Calculated properties

Li5AgCl6 (No. 12) / r2SCAN / nearest-neighbour Li–Cl distance 2.48 Å / nearest-neighbour Ag–Cl distance 2.71 Å
Ag3Br2Cl (P3m1) / r2SCAN+rVV10 / nearest-neighbour Ag–Cl distance 2.57 Å / nearest-neighbour Ag–Br distance 2.67 Å
Zr2Ti (No. 62) / r2SCAN / nearest-neighbour Zr–Ti distance 2.87 Å
ZrNb2Si2 (No. 127) / r2SCAN / NN Si–Si separation 2.42 Å / nearest-neighbour Nb–Si distance 2.66 Å / nearest-neighbour Zr–Si distance 2.73 Å
C14H6Br2S4 (No. 14) / r2SCAN+rVV10 / nearest-neighbour C–H distance 1.08 Å / NN C–C separation 1.37 Å / nearest-neighbour C–S distance 1.71 Å / nearest-neighbour C–Br distance 1.88 Å
Hg2V2O7 (No. 62) / r2SCAN / nearest-neighbour V–O distance 1.63 Å / nearest-neighbour Hg–O distance 2.08 Å
Tl2Ca2US6 (No. 12) / r2SCAN+rVV10 / nearest-neighbour U–S distance 2.56 Å / nearest-neighbour Ca–S distance 2.81 Å / nearest-neighbour Tl–S distance 3.12 Å
Pd4Cu3In (No. 139) / r2SCAN / nearest-neighbour Pd–Cu distance 2.58 Å / nearest-neighbour Pd–In distance 2.70 Å
BaV(SO4)2 (R-3) / r2SCAN+U / nearest-neighbour S–O distance 1.48 Å / nearest-neighbour V–O distance 2.15 Å / nearest-neighbour Ba–O distance 2.89 Å
WTeS (F-43m) / r2SCAN / nearest-neighbour W–S distance 2.37 Å / nearest-neighbour W–Te distance 2.85 Å
Dy3Ru4Si12 (No. 64) / r2SCAN / nearest-neighbour Ru–Si distance 2.31 Å / nearest-neighbour Dy–Si distance 2.96 Å
OsTe2 (No. 58) / r2SCAN / nearest-neighbour Os–Te distance 2.64 Å
Na2AuH5 (No. 107) / r2SCAN / nearest-neighbour Au–H distance 1.63 Å / nearest-neighbour Na–H distance 2.53 Å
LaSc2Te4 (Cmcm) / r2SCAN+rVV10 / nearest-neighbour Sc–Te distance 2.88 Å / nearest-neighbour La–Te distance 3.20 Å
ScNi3Si2 (No. 12) / r2SCAN / nearest-neighbour Ni–Si distance 2.19 Å / nearest-neighbour Sc–Ni distance 2.79 Å / nearest-neighbour Sc–Si distance 2.80 Å
Mg30NiCoO32 (No. 123) / r2SCAN+U / nearest-neighbour Mg–O distance 2.08 Å / nearest-neighbour Ni–O distance 2.11 Å / nearest-neighbour Co–O distance 2.13 Å
Ti3Zn5 (No. 65) / r2SCAN / nearest-neighbour Ti–Zn distance 2.76 Å / NN Ti–Ti separation 2.77 Å / NN Zn–Zn separation 2.77 Å
Pd7Al2Si2 (No. 44) / r2SCAN / nearest-neighbour Pd–Si distance 2.36 Å / nearest-neighbour Pd–Al distance 2.44 Å
Sc8OS3 (R-3m) / r2SCAN / nearest-neighbour Sc–O distance 2.30 Å / nearest-neighbour Sc–S distance 2.49 Å
Y6PtAg5 (Cmmm) / r2SCAN / nearest-neighbour Y–Pt distance 3.03 Å / nearest-neighbour Y–Ag distance 3.06 Å
Rb3KMg2H8 (No. 164) / r2SCAN / nearest-neighbour Mg–H distance 1.80 Å / nearest-neighbour K–H distance 2.57 Å / nearest-neighbour Rb–H distance 2.65 Å
SrMnPu2N4 (No. 63) / r2SCAN / nearest-neighbour Mn–N distance 1.94 Å / nearest-neighbour Pu–N distance 2.28 Å / nearest-neighbour Sr–N distance 2.73 Å
NaPbMnO4 (No. 74) / r2SCAN+U / nearest-neighbour Mn–O distance 1.97 Å / nearest-neighbour Pb–O distance 2.16 Å / nearest-neighbour Na–O distance 2.20 Å
AgNbO3 (Cmcm) / r2SCAN / nearest-neighbour Nb–O distance 1.99 Å / nearest-neighbour Ag–O distance 2.41 Å